DFT results

## MoNaTeO6 (P-31c, no. 163)
r2SCAN shifted to the HSE06 gap results
computed onset–gap separation (E_onset − E_gap): 0.09 eV
direct-transition absorption onset at α = 10 × 10⁴ cm⁻¹: 1.87 eV
optical absorption coefficient for vertical transitions at a wavelength of 589 nm: 12 per μm
ideal PCE at 0.5 μm absorber thickness (direct transitions only): 23.7 %

## ZrTiCr2As2 (Pmc21), double counting: fixed, bands: pbesol, kelvin: 600
PBEsol+DMFT at 600 K with a fixed double counting results
magnetic-ion contribution to the states at the poorer edge of the DMFT gap (0 if there is no gap or a wide band sets it): 0.00 %

## GaVPt2 (P4/mmm, no. 123)
r2SCAN results
V_zz(V): -0.77 ×10²¹ V/m²
EFG asymmetry (V): 0.00
absolute value of the nuclear quadrupole coupling constant of vanadium: 0.972 MHz
frequency of the uppermost V NQR line: 0.208 MHz
V_zz(Ga): -3.03 ×10²¹ V/m²
EFG asymmetry (Ga): 0.00

## C11H11NO3 (P-1, no. 2)
r2SCAN+rVV10 results
elastic stiffness C44: 7.3 GPa
elastic stiffness C55: 5.9 GPa
elastic stiffness C66: 11.6 GPa
elastic stiffness C14: -0.3 GPa
elastic stiffness C15: 0.9 GPa
elastic stiffness C16: 9.1 GPa

## AgRhS2 (R-3m)
r2SCAN results
V_zz(Ag): -20.9 ×10²¹ V/m²
EFG asymmetry (Ag): 0.00
V_zz(Rh): 5.02 ×10²¹ V/m²
EFG asymmetry (Rh): 0.00
V_zz(S): 1.87 ×10²¹ V/m²
EFG asymmetry (S): 0.00

## Zn4MgCa2Ba (R-3m, no. 166)
r2SCAN results
optical absorption per unit volume of a small spherical particle in water between 400 and 700 nm: 30 μm²/μm³
optical absorption per unit volume of a small spherical particle in water between 700 and 1350 nm: 4.8 μm²/μm³

## ordered Mg0.25Zn0.75F2 (Cm, no. 8), holes
HSE06+SOC results
S at carrier concentration 1e+18 cm⁻³ and T = 300 K: 700 μV/K
S at carrier concentration 1e+19 cm⁻³ and T = 300 K: 501 μV/K
S at carrier concentration 1e+20 cm⁻³ and T = 300 K: 303 μV/K
S at carrier concentration 1e+21 cm⁻³ and T = 300 K: 109 μV/K

## EuSi2 on BP(001)
r2SCAN with HSE06 band edges results
remark: this method failed a lab check: a barrier's change between two contacts on one III–V crystal; this method failed a lab check: a barrier's change between two nitrides or other such compounds on Si or Ge
electron injection barrier: 1.31 eV
hole injection barrier: 0.64 eV

## Nb4Ba5O15 (P-3m1, no. 164)
r2SCAN shifted to the HSE06 gap results
index of refraction at 589 nm for light polarized perpendicular to the c-axis: 2.22
refractive index n_c at 589 nm: 2.12

## Ir2Ba2Si2B (C2/m, no. 12)
r2SCAN results
shear modulus: 35.8 GPa
modulus of elasticity in tension: 91.1 GPa
Poisson's ratio σ: 0.27
density: 7.55 g/cm3
hydrostatic bulk modulus: 64.0 GPa
elastic anisotropy index Aᵁ: 0.70

## ThHfSi2O8 (I-4m2, no. 119)
PBEsol results
computed band-gap energy: 4.69 eV

## Fe5Nb2Zr (P6_3mc, no. 186)
r2SCAN results
total magnetic moment per atom: 1.25 μB per atom

## VTi2Hf2Se10, arsenic replacing selenium (As_Se) (next to 1 Hf and 2 Ti) in a sheet, dopant: As, 10%
rMS-RPBEl results
remark: doubtful
workfunction: 5.22 eV

## InKBr3 (P-3, no. 147), bromine vacancy defect (Vac_Br), 6g (0.09, 0.39, 0.12)
r2SCAN+rVV10 with HSE06 band edges results
ZPL energy for hole capture by the -1 charge state: 2.20 eV
relaxation energy E_rel (hole capture, initial charge -1): 0.90 eV
mean phonon energy ħω for hole capture at q = -1: 13 meV
Huang–Rhys factor (lower bound) for hole capture in the -1 charge state: 68.8
classical barrier ΔE_b for non-radiative hole capture in the -1 charge state: 0.47 eV
vertical emission energy for radiative hole capture by the -1 state: 1.30 eV

## Cu3(PO4)2 (P-3m1)
r2SCAN results
formation energy from the elements: -1.54 eV per atom
experiment: Cu3(PO4)2 (P-1): formation enthalpy -2231.4 kJ/mol (298 K)

## magnesium hydroxyfluoride (Pnma, no. 62)
HSE06 results
ion-clamped dielectric constant: 2.19
n: 1.48
Δn: 0.007
normal-incidence reflectance below the band gap: 0.037
α_e: 2.44 Å³ per formula unit

## IrTiO4 (Cmmm, no. 65)
r2SCAN results
fraction of daylight transmitted by a 10-nm-thick film: 56 %
width of the hyperbolic region: 0.07 eV
absorptive part ε_2 of the interband dielectric function averaged from 800 to 2500 nm: 4.5

## AuCo2MnN (P4/mmm, no. 123)
r2SCAN results
DOS at the Fermi level (SOC included): 0.48 per eV per atom

## Ga2GeO5 (Pnnm, no. 58), Ga_Ge + Ge_Ga antisite pair, charge: 0
r2SCAN results
defect formation energy E_form of a closely spaced antisite pair: 0.46 eV

## LaOCl on SiH
r2SCAN+rVV10 with HSE06 band edges results
remark: this method failed a lab check: barrier for holes
ΔE_v (SiH relative to LaOCl): 2.50 eV

## Cu2Ti3WP6O24 (P1, no. 1)
r2SCAN+U results
W local moment: 0.93 Bohr magnetons

## Heusler NbRu2Ga (Fm-3m)
r2SCAN results
lattice constant a: 6.157 Å
density: 10.38 g/cm3
average nearest-neighbor distance: 2.666 Å
average distance from Ga to its 8 nearest neighbors: 2.666 Å

## ScCo4Ga3 (P4/mmm)
r2SCAN results
bare intraband plasma frequency ħω_p: 3.71 eV
lowest of the three principal unscreened plasma energies: 2.17 eV
ħω of the lowest plasmon: 17.28 eV
total solar absorptance of an opaque surface: 49 %
fraction of daylight transmitted by a 10-nm-thick film: 24 %
width of the hyperbolic region: 0.00 eV

## Nb3CuO8 (P2_1/c, no. 14), at the r²SCAN equilibrium geometry
r2SCAN with independent particles and HSE06's gap, where absorption reaches 1 per μm results
remark: by direct transitions alone, 0.08 eV above the indirect gap
computed optical gap: 1.86 eV
experiment: band gap 1.3 eV (300 K)